Compound & Symmetry & Method & Remark & Result \\
\hline
NbTi2Si6 & C222, No. 21 & DFT (PBEsol) & - & unit cell volume (Z = 2) 252.2 Å³; volume per atom 14.01 Å³ \\
HgCd5Se6 & P31m, No. 157 & vdW-DF2 & - & cell volume V (Z = 1) 380.0 Å³ \\
V2KCsN4 & F-43m, No. 216 & hybrid DFT (HSE06) & - & unit cell volume 556.4 Å³; number of atoms in the cell 32 \\
SnRhPt2 & P4/mmm, No. 123 & DFT (r2SCAN) & - & cell volume (4 atoms) 63.36 Å³ \\
CdIrSr2 & Cm, No. 8 & hybrid DFT (HSE06) & - & unit cell volume 288.6 Å³; number of formula units Z 2 \\
Ni2Ta & I4/mmm, No. 139 & r²SCAN+rVV10 & - & cell volume 76.70 Å³; number of formula units Z 2; volume per atom 12.78 Å³ \\
Ti3La2O9 & P21/m, No. 11 & r²SCANh & - & cell volume (Z = 2) 343.3 Å³; volume per atom 12.26 Å³ \\
Ta3CN2 & Amm2, No. 38 & DFT (r2SCAN) & - & cell volume V 280.2 Å³; number of formula units Z 4; volume per atom 11.68 Å³ \\
La4AsSe3 & Pm-3m, No. 221 & r²SCAN+rVV10 & - & unit-cell volume (8 atoms) 227.2 Å³; volume per atom 28.40 Å³ \\
Zn3InGaSe6 & R3m & DFT (LDA) & - & cell volume (hexagonal axes, Z = 3) 770.3 Å³; volume per atom 23.34 Å³ \\
InNaAs & P-1, No. 2 & hybrid DFT (HSE06) & - & conventional cell volume (6 atoms) 162.6 Å³ \\
LaCu2Sb2 & P4/nmm & DFT (r2SCAN) & - & volume of the unit cell (Z = 2) 219.5 Å³ \\
cassiterite (SnO2) & - & MACE-MPA-0+D3(BJ) (machine-learned potential) & - & volume of the conventional unit cell (6 atoms) 73.98 Å³; volume per atom 12.33 Å³ \\
RuY3O7 & C2221, No. 20 & DFT (r2SCAN) & - & unit cell volume 568.0 Å³; number of atoms in the cell 44 \\
Zr3V4Ge4 & I4/mmm & DFT (PBEsol) & - & volume of the unit cell 353.5 Å³; number of formula units Z 2; volume per atom 16.07 Å³ \\
SnGaZr4C2 & P-6m2, No. 187 & DFT (PBEsol) & - & volume of the conventional unit cell (8 atoms) 136.7 Å³ \\
GaCdAsS & R3m, No. 160 & DFT (PBEsol) & - & unit cell volume (hexagonal axes, Z = 3) 282.8 Å³; volume per atom 23.57 Å³ \\
Al2MgSi2 & P-3m1, No. 164 & DFT (r2SCAN) & - & cell volume V 95.40 Å³; number of formula units Z 1 \\
TiSc2N3 & I4/mmm, No. 139 & hybrid DFT (HSE06) & - & volume of the unit cell 126.5 Å³; number of formula units Z 2 \\
CdNi2O4 & R-3m & DFT (r2SCAN) & - & cell volume (hexagonal axes, Z = 6) 456.5 Å³ \\
V2WNbO8 & Cmm2, No. 35 & SevenNet-0 (machine-learned potential) & doubtful: it relaxed to a cell whose proportions differ from the given one's by over 8% & unit-cell volume 277.5 Å³; number of atoms in the cell 24 \\
Hf3ZrO8 & P4/mmm & DFT (PBEsol) & - & cell volume V 127.4 Å³; number of formula units Z 1 \\
VPd6Ag5 & Cmmm & DFT (r2SCAN) & - & unit cell volume (24 atoms) 378.7 Å³ \\
Ir7Al3 & C2/m & DFT (r2SCAN) & - & unit cell volume (20 atoms) 279.4 Å³ \\